r²SCAN+rVV10 predicts that RbLiInI3 in P21/m, monoclinic has a Li NQCC (absolute value) of 0.035 MHz, a highest NQR transition frequency for Li of 0.020 MHz, a V_zz at the In nucleus of -3.67 ×10²¹ V/m², an In quadrupolar asymmetry parameter η_Q of 0.23, an In NQCC (absolute value) of 68.5 MHz and a highest NQR transition frequency for In of 11.4 MHz. DFT (r2SCAN) gives Ba2CaMoO6 in C2/m a Ca NQCC (absolute value) of 0.248 MHz, a highest NQR transition frequency for Ca of 0.048 MHz, a V_zz at the Mo nucleus of 0.31 ×10²¹ V/m², a Mo quadrupolar asymmetry parameter η_Q of 0.31, a Mo NQCC (absolute value) of 0.165 MHz and a highest NQR transition frequency for Mo of 0.049 MHz. DFT (r2SCAN) gives MnNi4Zn in C2/m, monoclinic a Zn NQCC (absolute value) of 1.92 MHz and a highest NQR transition frequency for Zn of 0.533 MHz. DFT (r2SCAN) predicts that Ti3N2S in P63/mmc, hexagonal has a S NQCC (absolute value) of 6.33 MHz and a highest NQR transition frequency for S of 3.17 MHz. r²SCAN+U+rVV10 predicts that CsZnCrCl6 in P312, trigonal has a Zn NQCC (absolute value) of 1.24 MHz, a highest NQR transition frequency for Zn of 0.372 MHz, a V_zz at the Cr nucleus of 0.189 ×10²¹ V/m², a Cr quadrupolar asymmetry parameter η_Q of 0.03, a Cr NQCC (absolute value) of 0.685 MHz and a highest NQR transition frequency for Cr of 0.343 MHz. r²SCAN+rVV10 predicts that Rb4ZnBi2 in R-3m, rhombohedral has a Bi NQCC (absolute value) of 286 MHz and a highest NQR transition frequency for Bi of 47.7 MHz. r²SCAN+rVV10 predicts that CsNiNpSe3 in P21/m, monoclinic has a Ni NQCC (absolute value) of 15.7 MHz and a highest NQR transition frequency for Ni of 9.00 MHz. r²SCAN+U gives Ba2CeNbO6 in C2/m, monoclinic a Nb NQCC (absolute value) of 5.82 MHz and a highest NQR transition frequency for Nb of 0.900 MHz.